DFT results

monoclinic Si2O3ClF (Pc, no. 7) by r²SCAN+rVV10 -> vacuum level offset ΔE_vac between the two sides of an isolated layer 0.26 eV